Calculated properties

crystal & space group & system & method & remark & result \\
\hline
FeSc2SnO6 & No. 1 & - & r2SCAN+U & - & electron band mass 0.55 m₀ \\
Ca2ZnWO6 & I4/m & - & PBEsol & doubtful & electron band mass 2.29 m₀ \\
Pt8AlGe6As & No. 6 & - & OFR2 & - & enthalpy of formation -0.51 eV/atom \\
Mg3Pt2 & No. 71 & - & r2SCAN & - & reflectance dip wavelength 520 nm; reflectivity at the dip 43 % \\
Ni3Ge(100)/Hf2N2S(01-11) & - & - & r2SCAN+rVV10 & - & shortest film–substrate distance 1.94 Å; interface dipole 0.74 eV \\
I-42d AgInS2(110) on I-42d CdGeAs2(110) & - & - & r2SCAN+rVV10 & - & work of separation W_sep 1.25 J m⁻²; shortest cross-interface distance d_min 2.31 Å; interface dipole 0.36 eV \\
LiLu2S3 & No. 71 & - & r2SCAN & - & NN Lu–S separation 2.65 Å; NN Li–S separation 2.66 Å \\
hexagonal La2O3 & P-3m1 & Hf on La's site next to a vacancy of La & PBE0 & Hf_La–v_La(-4) may not be converged & (3-/4-) CTL above the VBM 5.59 eV \\
Zr3NO & No. 148 & - & MACE-MPA-0 (machine-learned potential) & - & mean atomic volume 14.8 Å^3/atom \\
PbLa3I3 & No. 214 & (100) slab & r2SCAN & on (100), next to La & E_FS(CH4 dissociation, adjacent fragments, r²SCAN) 0.10 eV \\
La2Rh4GeSi3 & No. 115 & - & r2SCAN & - & shear modulus G 58.1 GPa; tensile modulus 154 GPa; Poisson ratio (ν) 0.33; ρ_calc 7.90 g/cm^3; bulk modulus 150 GPa; Ranganathan–Ostoja-Starzewski anisotropy index 0.09 \\
Be2SnZn2S5 & Imm2 & - & PBEsol & - & minimum optical phonon frequency ω_min at the Γ point (imaginary modes negative) 24.62 cm^-1 \\